Calculated properties

RbTmO₂ (rubidium thulium oxide) in R3̄m by r²SCAN → electron Frohlich coupling 2.57, electron polaron binding 157 meV, electron polaron mass 0.99 m_e, mean longitudinal polar phonon 59 meV
quartz-type boron arsenate in P3₁21 by r²SCAN → electron Frohlich coupling 1.69, electron polaron binding 170 meV, electron polaron mass 0.87 m_e, mean longitudinal polar phonon 98 meV
TmWO₄Cl in P1̄ by r²SCAN → electron Frohlich coupling 4.01, electron polaron binding 202 meV, electron polaron mass 4.3 m_e, hole Frohlich coupling 5.20, hole polaron binding 265 meV, mean longitudinal polar phonon 48 meV
aluminum selenide in Cc by r²SCAN → electron Frohlich coupling 0.694, electron polaron binding 24 meV, electron polaron mass 0.27 m_e, hole Frohlich coupling 1.66, hole polaron binding 60 meV, hole polaron mass 2.0 m_e
Cd₃BeS₄ (cadmium beryllium sulfide) in P4̄3m by r²SCAN → electron Frohlich coupling 0.630, electron polaron binding 25 meV, electron polaron mass 0.23 m_e, mean longitudinal polar phonon 40 meV
BaHfGe₂O₇ in C2 by r²SCAN → electron Frohlich coupling 2.41, electron polaron binding 132 meV, electron polaron mass 0.71 m_e, hole Frohlich coupling 5.88, mean longitudinal polar phonon 53 meV
calcium dodecahydro-closo-dodecaborate in C2/c by r²SCAN → electron Frohlich coupling 2.91, electron polaron binding 74 meV, electron polaron mass 1.3 m_e, mean longitudinal polar phonon 24 meV
CdGeN2 in Pna21 by r²SCAN → electron Frohlich coupling 0.423, electron polaron binding 31 meV, electron polaron mass 0.17 m_e, mean longitudinal polar phonon 72 meV
CsOH in Pnma by r²SCAN → electron Frohlich coupling 4.45, electron polaron binding 149 meV, electron polaron mass 2.0 m_e, mean longitudinal polar phonon 31 meV
Sr₂MgBiP (strontium magnesium bismuth phosphide) in Cmc2₁ by r2SCAN+rVV10 and r2SCAN → electron Frohlich coupling 0.904, electron polaron binding 22 meV, electron polaron mass 0.42 m_e, hole Frohlich coupling 0.839, hole polaron binding 20 meV, hole polaron mass 0.34 m_e
hafnium disulfide in R3̄m by r2SCAN+rVV10 and r2SCAN → electron Frohlich coupling 1.49, electron polaron binding 54 meV, electron polaron mass 0.79 m_e, hole Frohlich coupling 1.81, hole polaron binding 68 meV, hole polaron mass 1.4 m_e
potassium hexafluorogermanate in P6₃mc by r²SCAN → electron Frohlich coupling 5.49, electron polaron binding 213 meV, electron polaron mass 3.4 m_e, hole Frohlich coupling 19.0, mean longitudinal polar phonon 36 meV